r2SCAN run on Sc6PSe2S3 in C2/m finished: unscreened free-electron (Drude) plasma energy = 3.42 eV, lowest bare plasma energy over all polarisations = 2.82 eV, lowest plasmon energy = 11.27 eV, quasi-static Q_LSPR (−ε_1/ε_2) at 633 nm = 0.79, solar absorptance α_s (opaque) = 44 %, visible light transmittance of a 10 nm film = 75 %
r2SCAN run on SrGaN in P4/nmm, No. 129 finished: unscreened free-electron (Drude) plasma energy = 3.41 eV, lowest bare plasma energy over all polarisations = 1.98 eV, lowest plasmon energy = 0.77 eV, interband transition threshold = 0.76 eV, transparency bandwidth above the plasmon resonance = 0.00 eV, solar absorptance α_s (opaque) = 59 %
r2SCAN run on K2Ni12As7 in P-6, No. 174 finished: unscreened free-electron (Drude) plasma energy = 2.50 eV, lowest bare plasma energy over all polarisations = 1.58 eV, lowest plasmon energy = 16.67 eV, quasi-static Q_LSPR (−ε_1/ε_2) at 633 nm = 0.35, solar absorptance α_s (opaque) = 41 %, visible light transmittance of a 10 nm film = 32 %
r2SCAN run on ordered Ta0.5Nb2.5Sn in P-4m2, No. 115 finished: unscreened free-electron (Drude) plasma energy = 3.39 eV, solar absorptance α_s (opaque) = 40 %, visible light transmittance of a 10 nm film = 19 %, mean imaginary dielectric constant ε₂ due to interband transitions at wavelengths of 800 to 2500 nm = 43
r2SCAN run on Hf4SiC2Sb in P-6m2, No. 187 finished: unscreened free-electron (Drude) plasma energy = 4.90 eV, lowest bare plasma energy over all polarisations = 3.51 eV, lowest plasmon energy = 19.73 eV, quasi-static Q_LSPR (−ε_1/ε_2) at 633 nm = 0.05, solar absorptance α_s (opaque) = 43 %, visible light transmittance of a 10 nm film = 28 %
r2SCAN run on Cu4Au3Zn4 in Immm finished: unscreened free-electron (Drude) plasma energy = 8.19 eV, lowest bare plasma energy over all polarisations = 7.36 eV, quasi-static Q_LSPR (−ε_1/ε_2) at 633 nm = 3.1, solar absorptance α_s (opaque) = 19 %, visible light transmittance of a 10 nm film = 47 %, width of the hyperbolic frequency range = 0.00 eV
r2SCAN run on La2Pt2GeAs in P-6m2, No. 187 finished: unscreened free-electron (Drude) plasma energy = 3.20 eV, lowest bare plasma energy over all polarisations = 1.98 eV, lowest plasmon energy = 13.19 eV, quasi-static Q_LSPR (−ε_1/ε_2) at 633 nm = 0.06, solar absorptance α_s (opaque) = 51 %, visible light transmittance of a 10 nm film = 46 %
r2SCAN run on YAsSe in I4/mmm, No. 139 finished: unscreened free-electron (Drude) plasma energy = 5.24 eV, lowest bare plasma energy over all polarisations = 0.54 eV, lowest plasmon energy = 17.73 eV, quasi-static Q_LSPR (−ε_1/ε_2) at 633 nm = 0.10, solar absorptance α_s (opaque) = 47 %
r2SCAN run on TiNiIrZn in I-4m2, No. 119 finished: unscreened free-electron (Drude) plasma energy = 4.65 eV, lowest bare plasma energy over all polarisations = 2.24 eV, lowest plasmon energy = 14.45 eV, solar absorptance α_s (opaque) = 42 %, visible light transmittance of a 10 nm film = 17 %, width of the hyperbolic frequency range = 0.00 eV
r2SCAN run on Ca2LaZn2Ga2 in R-3m, No. 166 finished: unscreened free-electron (Drude) plasma energy = 3.28 eV, lowest bare plasma energy over all polarisations = 2.98 eV, lowest plasmon energy = 11.90 eV, quasi-static Q_LSPR (−ε_1/ε_2) at 633 nm = 0.38, solar absorptance α_s (opaque) = 43 %, visible light transmittance of a 10 nm film = 34 %
r2SCAN run on Sc3CSb in Cmmm, No. 65 finished: unscreened free-electron (Drude) plasma energy = 2.69 eV, lowest bare plasma energy over all polarisations = 2.26 eV, lowest plasmon energy = 15.93 eV, solar absorptance α_s (opaque) = 57 %, visible light transmittance of a 10 nm film = 38 %, width of the hyperbolic frequency range = 0.00 eV
r2SCAN run on NiAs-type titanium monoselenide finished: unscreened free-electron (Drude) plasma energy = 2.07 eV, lowest plasmon energy = 20.43 eV, quasi-static Q_LSPR (−ε_1/ε_2) at 633 nm = 0.12, solar absorptance α_s (opaque) = 51 %, visible light transmittance of a 10 nm film = 42 %, mean imaginary dielectric constant ε₂ due to interband transitions at wavelengths of 800 to 2500 nm = 28
r²SCAN+rVV10 run on La2BiS in R-3m finished: unscreened free-electron (Drude) plasma energy = 3.22 eV, lowest bare plasma energy over all polarisations = 3.14 eV, lowest plasmon energy = 10.84 eV, solar absorptance α_s (opaque) = 64 %, visible light transmittance of a 10 nm film = 46 %, width of the hyperbolic frequency range = 0.00 eV
r2SCAN run on HfZn2Si in P4/mmm, No. 123 finished: unscreened free-electron (Drude) plasma energy = 6.32 eV, lowest bare plasma energy over all polarisations = 5.60 eV, lowest plasmon energy = 16.58 eV, solar absorptance α_s (opaque) = 41 %, visible light transmittance of a 10 nm film = 21 %, width of the hyperbolic frequency range = 0.00 eV
r2SCAN run on Mg3RhGa3 in C2/m, No. 12 finished: unscreened free-electron (Drude) plasma energy = 5.12 eV, lowest bare plasma energy over all polarisations = 3.27 eV, lowest plasmon energy = 14.11 eV, quasi-static Q_LSPR (−ε_1/ε_2) at 633 nm = 0.46, solar absorptance α_s (opaque) = 31 %, visible light transmittance of a 10 nm film = 22 %
r2SCAN run on CaZrIr2 in P4/mmm finished: unscreened free-electron (Drude) plasma energy = 5.28 eV, lowest bare plasma energy over all polarisations = 4.95 eV, lowest plasmon energy = 12.34 eV, quasi-static Q_LSPR (−ε_1/ε_2) at 633 nm = 0.37, solar absorptance α_s (opaque) = 40 %, visible light transmittance of a 10 nm film = 36 %
r2SCAN run on NbWMn4 in F-43m, No. 216 finished: unscreened free-electron (Drude) plasma energy = 1.70 eV, lowest plasmon energy = 19.58 eV, solar absorptance α_s (opaque) = 40 %, visible light transmittance of a 10 nm film = 16 %, mean imaginary dielectric constant ε₂ due to interband transitions at wavelengths of 800 to 2500 nm = 48
r2SCAN run on Y3RhIr2ZnSn2 in Amm2, No. 38 finished: unscreened free-electron (Drude) plasma energy = 3.11 eV, lowest bare plasma energy over all polarisations = 1.84 eV, lowest plasmon energy = 14.83 eV, solar absorptance α_s (opaque) = 44 %, visible light transmittance of a 10 nm film = 29 %, width of the hyperbolic frequency range = 0.00 eV
r2SCAN run on Sr5Cd4In in P4/mmm finished: unscreened free-electron (Drude) plasma energy = 4.72 eV, lowest bare plasma energy over all polarisations = 4.33 eV, lowest plasmon energy = 8.68 eV, quasi-static Q_LSPR (−ε_1/ε_2) at 633 nm = 0.48, solar absorptance α_s (opaque) = 33 %, visible light transmittance of a 10 nm film = 38 %
r2SCAN run on SrLa2Si6 in P6/mmm, No. 191 finished: unscreened free-electron (Drude) plasma energy = 5.35 eV, lowest bare plasma energy over all polarisations = 3.48 eV, lowest plasmon energy = 13.91 eV, quasi-static Q_LSPR (−ε_1/ε_2) at 633 nm = 0.99, solar absorptance α_s (opaque) = 35 %, visible light transmittance of a 10 nm film = 40 %
r²SCAN+rVV10 run on Ca3Sb4 in Cmcm, No. 63 finished: unscreened free-electron (Drude) plasma energy = 2.00 eV, lowest bare plasma energy over all polarisations = 1.36 eV, lowest plasmon energy = 13.98 eV, solar absorptance α_s (opaque) = 49 %, visible light transmittance of a 10 nm film = 26 %, width of the hyperbolic frequency range = 0.20 eV
r2SCAN run on Ca3AgAu3 in Imm2, No. 44 finished: unscreened free-electron (Drude) plasma energy = 4.36 eV, lowest bare plasma energy over all polarisations = 3.69 eV, lowest plasmon energy = 8.08 eV, quasi-static Q_LSPR (−ε_1/ε_2) at 633 nm = 0.73, solar absorptance α_s (opaque) = 38 %, visible light transmittance of a 10 nm film = 41 %
r2SCAN run on SrCaGa2Sn2 in P63/mmc, No. 194 finished: unscreened free-electron (Drude) plasma energy = 2.43 eV, lowest bare plasma energy over all polarisations = 1.93 eV, lowest plasmon energy = 12.34 eV, interband transition threshold = 0.41 eV, solar absorptance α_s (opaque) = 48 %, visible light transmittance of a 10 nm film = 19 %
r2SCAN run on Ni9Cu2Zn in P4/mmm, No. 123 finished: unscreened free-electron (Drude) plasma energy = 5.74 eV, lowest bare plasma energy over all polarisations = 5.66 eV, lowest plasmon energy = 10.91 eV, quasi-static Q_LSPR (−ε_1/ε_2) at 633 nm = 0.67, solar absorptance α_s (opaque) = 29 %, visible light transmittance of a 10 nm film = 27 %